{"formula": "Sr2AuSb", "sg": "Amm2", "xc": "DFT (PBEsol)", "lowest optical phonon frequency at Γ (imaginary shown as negative) [1/cm]": 54.66}
{"formula": "ScIn(BO3)2", "sg": "R-3", "case": "excess electron self-trapped as a small polaron", "xc": "DFT (r2SCAN)", "self-trapping energy EST [eV]": 0.59, "energy level below the conduction band minimum [eV]": 2.07, "lattice distortion energy [eV]": 1.48, "hopping activation energy Ea [eV]": 0.42}
{"formula": "NbZr3CN3", "sg": "Pmm2", "xc": "DFT (PBEsol)", "lowest optical phonon frequency at Γ (imaginary shown as negative) [1/cm]": 134.5, "electron-phonon mass enhancement parameter λ": 0.852, "mean free path of electrons at 300 K [nm]": 3.926}
{"formula": "In2SbP", "sg": "I-42d", "xc": "r²SCAN+rVV10 shifted to the HSE06 gap", "calculated onset energy in excess of the band gap Eg [eV]": 0.13, "threshold energy for direct absorption of 10 per micrometer [eV]": 2.14, "589 nm absorption coefficient due to k-conserving transitions [per μm]": 9.2, "ideal PCE at 0.5 μm absorber thickness (direct transitions only) [%]": 22.4}
{"formula": "BaSm2ZnO5", "sg": "Pnma", "case": "at a temperature of 300 K", "xc": "DFT (r2SCAN)", "cubic anharmonic force as a percentage of the harmonic force at classical thermal displacements": 15, "percent 4-phonon contribution to τ⁻¹ of heat-carrying phonons": 15, "coherences' conductivity κC as a percentage of total lattice thermal conductivity": 22}
{"formula": "CdZnTeSe", "sg": "R3m", "xc": "r²SCAN+rVV10 and r²SCAN", "remark": "signs depend on the cell's orientation", "piezoelectric charge constant (d15) [pC/N]": 2.9, "piezoelectric charge constant (d22) [pC/N]": 1.1, "piezoelectric charge constant (d31) [pC/N]": 1.1, "piezoelectric charge constant (d33) [pC/N]": -2.2}
{"formula": "LaZnHfAs3", "sg": "P21/m", "case": "neutral Zn interstitial (Zn_i), 24-atom supercell", "xc": "OFR2", "density of states within about 0.4 eV of the Fermi energy [states/eV per atom]": 0.235}
{"formula": "L10 PtHg", "xc": "DFT (r2SCAN)", "unscreened plasma energy of the conduction electrons [eV]": 6.98, "minimum unscreened plasma energy over polarizations [eV]": 6.19, "lowest volume plasmon energy Ep [eV]": 19.88, "negative of the ratio of the real to the imaginary part of the permittivity at 633 nm": 0.20, "solar absorptance of an opaque sample [%]": 38, "T_lum (film thickness 10 nm) [%]": 31}